Computed values

[LDA] Al3Co4Nb2 [P-3m1, No. 164] (remark: doubtful): MAE (positive for easy axis) = 0.002 meV/atom, MAE per unit volume (positive for easy-axis anisotropy) = 0.026 MJ/m³, orbital moment m_orb of the most strongly magnetic element = 0.017 Bohr magnetons